Simulation summary

With EAM (force field), we obtain for Co4Ni3 (space group I4/mmm) a cell volume (14 atoms) of 154.6 Å³. Calculations on ScCuGa5 (space group P4/mmm) with DFT (r2SCAN) yield a conventional cell volume (7 atoms) of 116.5 Å³. With DFT (r2SCAN), we obtain for Cs2RbK(O2)2 (space group C2) a volume of the unit cell of 376.5 Å³, a number of formula units Z of 2 and a volume per atom of 23.53 Å³. With r2SCAN+D4, we obtain for Ag2IF·H2O (space group P2_1) a unit cell volume (14 atoms) of 222.2 Å³. Calculations on Cd2Zn2Se3S (space group Fmm2) with PET-OMat-S (machine-learned potential) yield a unit cell volume (32 atoms) of 821.9 Å³. With DFT (r2SCAN), we obtain for Ti2IrB2 (space group Pnnm) a unit-cell volume of 222.6 Å³ and a number of formula units Z of 4. With LAK, we obtain for Mo3Cr (space group Pm-3n) a unit cell volume (8 atoms) of 123.0 Å³. With r2SCAN+rVV10, we obtain for Ta2PtS7 (space group C2/m) a unit-cell volume (40 atoms) of 787.6 Å³.